| Formula | Symmetry | Functional | Result |
|---|---|---|---|
| KCaFeBr5 | C2/c, #15 | r2SCAN+U+rVV10 | Vzz(K) 1.87 ×10²¹ V/m²; K quadrupolar asymmetry parameter ηQ 0.19; magnitude of CQ(K) 2.73 MHz; highest NQR transition frequency for K 1.37 MHz; Vzz(Ca) -2.38 ×10²¹ V/m²; Ca quadrupolar asymmetry parameter ηQ 0.25 |
| Lu2CoB6 | Pbam, #55 | r2SCAN | Vzz(Co) 4.12 ×10²¹ V/m²; Co quadrupolar asymmetry parameter ηQ 0.22; magnitude of CQ(Co) 41.9 MHz; highest NQR transition frequency for Co 8.93 MHz |